Calculations on Si-I (under 4 GPa) with GW (G0W0 from PBE) yield a theoretical smallest direct gap of 3.212 eV. Experiment gives Si (Fd-3m) at ambient pressure a smallest direct gap of 3.4 eV (298 K, at Γ).
Calculations on 3C-SiC with DFT-PBEsol yield a theoretical smallest direct gap of 4.459 eV. When it is measured, the smallest direct gap is 6.0 eV (3C, 298 K).
With HSE06@PBE, we obtain for Sb₂Se₃ in #169 a theoretical smallest direct gap of 1.477 eV. Measurements on Sb2Se3 (orthorhombic, Pnma) find a smallest direct gap of 1.17 eV (298 K).
With HSE06@PBE, we obtain for ordered AlSb₀.₂₅P₀.₂₅As₀.₅ in #6 (+1.5% strain along [001], no Poisson relaxation) a theoretical smallest direct gap of 1.301 eV.
Calculations on zinc blende CdS in #216 with DFT-r2SCAN yield a theoretical smallest direct gap of 1.527 eV. Experimentally, it has a band gap of 2.4 eV (sphalerite).
Calculations on rock-salt LaP in Fm-3m (+1.5% uniaxial strain along [001], other dimensions held) with SCAN (remark: doubtful: the gap is so narrow that the bands may be crossed or inverted) yield a theoretical smallest direct gap of 0.379 eV.
Calculations on B1 SrO (under 3 GPa) with DFT-PBEsol yield a theoretical smallest direct gap of 3.189 eV. Measurements on SrO (NaCl type, Fm-3m) at ambient pressure find a smallest direct gap of 5.79 eV (single crystal, 2 K, direct gap at X point).
Calculations on Zn₃As₂S₂Cl₈ in #12 (under 1 GPa) with HSE06@PBE yield a theoretical smallest direct gap of 3.615 eV.
Calculations on Li₄SrCS in #187 with PBE+D3(BJ) yield a theoretical smallest direct gap of 0.995 eV.
Calculations on Sr₂NI in #166 with mBJ yield a theoretical smallest direct gap of 2.661 eV.
Calculations on LaAlTa₂S₈ in #8 ((001)-plane biaxial strain: -1%) with HSE06@PBE yield a theoretical smallest direct gap of 1.962 eV.
Calculations on B₂NAs in #187 with optB88-vdW yield a theoretical smallest direct gap of 0.628 eV.